Calculated properties

crystal	space group	system	functional	result
CsMnZr$_6$I$_{14}$	No. 64	-	r2SCAN+rVV10	occupation n_5p per Cs atom 6.0; centre of gravity of the occupied Cs 5p states with respect to the top of the valence band -8.98 eV; occupation n_3d per Mn atom 5.8; centre of gravity of the occupied Mn 3d states with respect to the top of the valence band -1.21 eV; occupation n_4d per Zr atom 2.9; centre of gravity of the occupied Zr 4d states with respect to the top of the valence band -2.13 eV
LuAlO$_3$	No. 140	hole carriers	HSE06+SOC	Seebeck coefficient S at T = 600 K and doping concentration 1e+18 cm⁻³ 868 μV K⁻¹; Seebeck coefficient S at T = 600 K and doping concentration 1e+19 cm⁻³ 670 μV K⁻¹; Seebeck coefficient S at T = 600 K and doping concentration 1e+20 cm⁻³ 472 μV K⁻¹; Seebeck coefficient S at T = 600 K and doping concentration 1e+21 cm⁻³ 277 μV K⁻¹
Np3AmO8	R-3m	-	DFT-r2SCAN	saturation magnetization 1.03 T; degree of spin polarisation at the Fermi energy 100 %
ordered Mg$_{0.5}$Hg$_{0.25}$Zn$_{0.25}$Se$_{0.75}$S$_{0.25}$	No. 8	-	GLLB-SC	computed minimum direct band gap 2.439 eV